Compound & Space group & Case & Theory & Remark & Result \\
\hline
tetragonal ordered Mg0.5Cd0.5SiAs2 & I-4 & O substitutional on As, at the allowed chemical potentials that minimize its formation energy & r²SCAN with HSE06 band edges & - & defect formation energy ΔH_D,q (q = +1, E_F = E_V) 2.04 eV; defect formation energy ΔH_D,q (q = 0, E_F = E_V) 2.64 eV; defect formation energy ΔH_D,q (q = -1, E_F = E_V) 3.58 eV; defect formation energy ΔH_D,q (q = -2, E_F = E_V) 5.72 eV; defect formation energy ΔH_D,q (q = -3, E_F = E_V) 7.98 eV \\
tetragonal ScAl4As5 & I-4 & - & r²SCAN & - & minimum optical phonon frequency ω_min at the Γ point (imaginary modes negative) 99.04 cm⁻¹; average electronic part of the relative permittivity 8.494; polarization-averaged long-wavelength refractive index 2.914; birefringence Δn (n_e − n_o) 0.003 \\
orthorhombic CaYAgTe3 & Cmcm & - & HSE & - & calculated band-gap energy 1.4 eV \\
HoMg(111) on Cu(111), fit 2 & - & - & r²SCAN+rVV10 & - & interfacial work of separation 2.58 J/m^2; shortest interfacial contact distance 2.49 angstrom; work function difference (HoMg minus Cu) -2.15 eV \\
tetragonal Sc4ZrN5 & I4/m & - & r²SCAN & - & calculated band-gap energy 0.0 eV \\
orthorhombic HfO2 & Pca21 & pair made of an Y substitutional on Hf and interstitial H & HSE & - & (1+/0) donor level above the valence band 0.45 eV; donor ionization energy (1+/0) 5.64 eV; (0/2-) transition level above the valence band 4.08 eV; (0/2-) transition level below the conduction band 2.01 eV \\
rhombohedral InSbTe3 & R3m & - & optB88-vdW & - & minimum optical phonon frequency ω_min at the Γ point (imaginary modes negative) 45.08 cm⁻¹ \\
tetragonal TaFe2Ru & P4mm & - & r²SCAN & - & Drude plasma frequency 2.67 eV; rms Fermi velocity ⟨v_F²⟩^(1/2) 3.97 ×10⁵ m/s; λ × ρ_0 29.8 ×10⁻¹⁶ Ω m²; smallest intraband plasma frequency 2.55 eV; maximum Drude plasma frequency 2.72 eV; figure of merit ρλ along the optimal transport axis 28.1 ×10⁻¹⁶ Ω m² \\
InHCl2 & R-3m & - & GGA-PBEsol & - & minimum optical phonon frequency ω_min at the Γ point (imaginary modes negative) 25.57 cm⁻¹; average electronic part of the relative permittivity 3.107; polarization-averaged long-wavelength refractive index 1.763; birefringence Δn (n_e − n_o) 0.077 \\
trigonal CrVZrN3 & P3m1 & +1.5% biaxial strain parallel to (0001) & PET-OMat-S (machine-learned potential) & - & cell volume per atom 10 Å^3/atom \\
tetragonal Na2SiMoN4 & I-4 & +3% biaxial strain parallel to (001) & GGA-PBEsol & doubtful & reciprocal of the direction-averaged inverse hole effective mass 1.679 m_e \\
hexagonal Nb6Ga3N2 & P63/mcm & - & r²SCAN & - & cell volume per atom 15 Å^3/atom \\
Mo3B2 & P4/mbm & - & r²SCAN & - & cell volume per atom 11 Å^3/atom \\
tetragonal TiNi15Si4 & P4/mmm & - & r²SCAN & - & Ti 3d orbital occupancy per atom 3.0; Ti 3d-band center vs. E_F (occupied states) -2.87 eV; Ni 3d orbital occupancy per atom 8.9; Ni 3d-band center vs. E_F (occupied states) -2.17 eV; Si 3p orbital occupancy per atom 3.0; Si 3p-band center vs. E_F (occupied states) -5.12 eV \\
monoclinic ordered Y3SiTe1.5Se0.5 & C2/m & - & r²SCAN+rVV10 & - & Drude plasma frequency 3.45 eV; rms Fermi velocity ⟨v_F²⟩^(1/2) 6.06 ×10⁵ m/s; λ × ρ_0 26.1 ×10⁻¹⁶ Ω m²; smallest intraband plasma frequency 2.87 eV; maximum Drude plasma frequency 3.86 eV; figure of merit ρλ along the optimal transport axis 21.5 ×10⁻¹⁶ Ω m² \\
trigonal VMo2AlN4 & P3m1 & - & r²SCAN & - & cell volume per atom 11 Å^3/atom \\